{"formula": "Pd6ZnAl", "sg": "P4/mmm", "xc": "r²SCAN", "imaginary dielectric function ε_2 (interband only) at 3 eV": 11, "imaginary dielectric function ε_2 (interband only) at 5 eV": 5.6}
{"formula": "Pb2ZrTiN4", "sg": "P4mm, No. 99", "xc": "HSE06", "theoretical E_g^dir [eV]": 1.170, "directional harmonic mean hole mass ⟨1/m_h*⟩⁻¹ [m_0]": 0.323}
{"formula": "BaScLiSSe2", "sg": "Cmcm, No. 63", "xc": "rSCAN", "theoretical bandgap energy [eV]": 1.6}
{"formula": "Pt3In2Sb", "sg": "C2/c, No. 15", "xc": "r²SCAN, intrinsic part, bands filled at 300 K", "SHC for spin along the spin-current direction (r2SCAN) [ħ/e S/cm]": 249, "spin Hall conductivity (r2SCAN) [ħ/e S/cm]": 295}